| Compound | Symmetry | Method | Remark | Result |
|---|---|---|---|---|
| LiMg2CoO4 | Cmmm | r²SCAN+rVV10 | - | net magnetic moment 0.00 μB per formula unit |
| Li2Sc3Cr3O6(CO3)4 | P-1 | HSE | the magnetic order is undecided | magnetic moment 0.00 μB per formula unit |
| PbFeO2 | P4/mmm | PW91 | another spin order may be lower | net magnetic moment 3.84 μB/formula unit |
| full-Heusler MnFe2Si | - | GGA-PBE | other calculations of this phase find no net moment | magnetic moment per formula unit 3.00 μB |
| Fe2Co4InAl | R-3m | WC | another spin order may be lower | net magnetic moment 10.10 μB per formula unit |
| Y3Zr7Pt7Au3Pb7Sn3 | R3m | r²SCAN+rVV10 | - | magnetic moment 0.00 μB/formula unit |
| Ba3P4 | Fdd2 | r²SCAN | - | net moment per formula unit 0.00 μB |
| Ti2Cr3Ge | P6_3/mmc | r²SCAN | - | total spin moment 0.00 μB/formula unit |